hexagonal SrCuSi in P$\bar{6}$m2, no. 187 was studied in r2SCAN, where its ratio of the second-largest to the largest principal plasma energy equals 1. Within r2SCAN+rVV10, tetragonal Li$_{3}$SbTe$_{8}$ in I4/mmm, no. 139 is found to have a ratio of the second-largest to the largest principal plasma energy of 1. tetragonal Sr$_{2}$Bi in I4/mmm, no. 139 was studied in r2SCAN+rVV10 (remark: only rough, in a semimetal), where its ratio of the second-largest to the largest principal plasma energy equals 1. hexagonal CaHgCd in P$\bar{6}$m2, no. 187 was studied in r2SCAN, where its ratio of the second-largest to the largest principal plasma energy equals 0.82. orthorhombic HgI$_{4}$ in Cmcm, no. 63 was studied in r2SCAN+rVV10, where its ratio of the second-largest to the largest principal plasma energy equals 0.94. Within r2SCAN+rVV10, SnNbS2 in P63/mmc is found to have a ratio of the second-largest to the largest principal plasma energy of 1. Within r2SCAN+rVV10, tetragonal TlCu$_{2}$Se$_{2}$ in I4/mmm, no. 139 is found to have a ratio of the second-largest to the largest principal plasma energy of 1.